4H-SiC (P63mc), (Al(Si) + N(C)) complex; HSE06; binding energy (positive if they attract) (Fermi level at the valence band's top) 0.89 eV; binding energy (positive if they attract) (Fermi level at mid-gap) 1.06 eV; binding energy (positive if they attract) (Fermi level at the conduction band's bottom) 1.06 eV; binding energy (positive if they attract) (between neutral defects) 4.03 eV
baddeleyite-type HfO2, (Lu(Hf) + Mg(Hf)) complex; PBE0 (remark: the host may rearrange around Lu_Hf–Mg_Hf(-1)); binding energy (positive if they attract) (Lu_Hf(-1) + Mg_Hf(0) → Lu_Hf–Mg_Hf(-1)) 0.30 eV
monoclinic ZrO2 (P21/c), (Si(Zr) + Si(Zr)) complex; PBE0 (remark: a level of Si_Zr–Si_Zr may be missing); binding energy (positive if they attract) (Si_Zr(0) + Si_Zr(+1) → Si_Zr–Si_Zr(+1)) 0.93 eV; binding energy (positive if they attract) (Si_Zr(0) + Si_Zr(0) → Si_Zr–Si_Zr(0)) 0.79 eV
cubic CaF2, (La(Ca) + V(F)) complex; PBE0 (remark: La_Ca–v_F(+2) is lower with its parts further apart); binding energy (positive if they attract) (La_Ca(+1) + v_F(+1) → La_Ca–v_F(+2)) -0.89 eV
β-Ga2O3 (C2/m), (Zn(Ga) + Zr(Ga)) complex; r2SCAN; binding energy (positive if they attract) (Zn_Ga(0) + Zr_Ga(+1) → Zn_Ga–Zr_Ga(+1)) 0.16 eV; binding energy (positive if they attract) (Zn_Ga(-1) + Zr_Ga(+1) → Zn_Ga–Zr_Ga(0)) 0.55 eV
wurtzite ZnO (P63mc), Cl on O's site next to Si on Zn's site; HSE06; binding energy (positive if they attract) (Cl_O(+1) + Si_Zn(+2) → Cl_O–Si_Zn(+3)) -1.40 eV
hafnon (HfSiO4), (P(Si) + V(Si)) complex; PBE0 (remark: P_Si–v_Si(+1) can rearrange into a lower defect; P_Si–v_Si can rearrange into a lower defect; v_Si(0) can rearrange into a lower defect; v_Si can rearrange into a lower defect); binding energy (positive if they attract) (P_Si(+1) + v_Si(0) → P_Si–v_Si(+1)) 0.11 eV
ordered Hf0.5Zr0.5O2 (Pc), (Al(Hf) + C(O)) complex, alloy in an ordered configuration; PBE0 (remark: the host may rearrange around C_O(+4)); binding energy (positive if they attract) (Al_Hf(-1) + C_O(+4) → Al_Hf–C_O(+3)) 2.84 eV
h-BN (P63/mmc), Al on B's site next to B on N's site; r2SCAN; binding energy (positive if they attract) (Al_B(0) + B_N(0) → Al_B–B_N(0)) 0.87 eV; binding energy (positive if they attract) (Al_B(0) + B_N(-1) → Al_B–B_N(-1)) 0.65 eV; binding energy (positive if they attract) (Al_B(0) + B_N(-2) → Al_B–B_N(-2)) 0.54 eV
wurtzite AlN (P63mc), Ge on Al's site next to Ge on Al's site; PBE0; binding energy (positive if they attract) (Ge_Al(+1) + Ge_Al(+1) → Ge_Al–Ge_Al(+2)) -0.57 eV; binding energy (positive if they attract) (Ge_Al(-1) + Ge_Al(+1) → Ge_Al–Ge_Al(0)) 0.71 eV
α-Al2O3 (R-3c), (C(O) + Cu(i)) complex; r2SCAN (remark: C_O–Cu_i(+8) may not be converged; C_O(+6) may not be converged; a level of C_O–Cu_i may be missing); binding energy (positive if they attract) (C_O(+6) + Cu_i(+2) → C_O–Cu_i(+8)) -2.74 eV
cubic Y2O3, (Al(Y) + Al(Y)) complex; PBE0; binding energy (positive if they attract) (Al_Y(0) + Al_Y(+1) → Al_Y–Al_Y(+1)) 0.76 eV; binding energy (positive if they attract) (Al_Y(0) + Al_Y(0) → Al_Y–Al_Y(0)) 0.41 eV; binding energy (positive if they attract) (Al_Y(-1) + Al_Y(0) → Al_Y–Al_Y(-1)) 0.53 eV
InGaZnO4 (P2/m), Al on Zn's site next to interstitial F, an ordered alloy; HSE06 (remark: the host may rearrange around Al_Zn–F_i(+1); F_i can rearrange into a lower defect); binding energy (positive if they attract) (Al_Zn(+1) + F_i(0) → Al_Zn–F_i(+1)) 0.33 eV
rutile SnO2 (P42/mnm), (Ta(Sn) + V(Sn)) complex; r2SCAN (remark: Ta_Sn–v_Sn(+1) can rearrange into a lower defect; the host may rearrange around Ta_Sn–v_Sn(+1); Ta_Sn–v_Sn can rearrange into a lower defect; v_Sn(0) can rearrange into a lower defect; the host may rearrange around v_Sn(0); v_Sn can rearrange into a lower defect); binding energy (positive if they attract) (Ta_Sn(+1) + v_Sn(0) → Ta_Sn–v_Sn(+1)) 1.31 eV
bixbyite In2O3 (Ia-3), C on O's site next to C on O's site; HSE06 (remark: C_O–C_O(+6) may not be converged; the host may rearrange around C_O(+4); a level of C_O–C_O may be missing); binding energy (positive if they attract) (C_O(+2) + C_O(+4) → C_O–C_O(+6)) -0.44 eV
wurtzite BeO (P63mc), B on Be's site next to B on Be's site; PBE0; binding energy (positive if they attract) (B_Be(+1) + B_Be(+1) → B_Be–B_Be(+2)) -0.80 eV; binding energy (positive if they attract) (B_Be(-1) + B_Be(+1) → B_Be–B_Be(0)) 1.90 eV; binding energy (positive if they attract) (B_Be(-1) + B_Be(-1) → B_Be–B_Be(-2)) 1.45 eV